Computed values

Crystal, Space group, Method, Result
Sc2IrCrO8, Cmmm, DFT-PBEsol, unit-cell volume 264.6 Å³; number of atoms in the cell 24
LiLu2RuO6, P2_1/c, SevenNet-l3i5 (machine-learned potential), unit-cell volume (20 atoms) 224.9 Å³; volume per atom 11.24 Å³
Al2B3P4Sb, R3m, r²SCANh, unit-cell volume (hexagonal axes) 489.4 Å³; number of atoms in the cell 30
ZnBeSe2, I-42d, DFT-r2SCAN, unit-cell volume (16 atoms) 316.3 Å³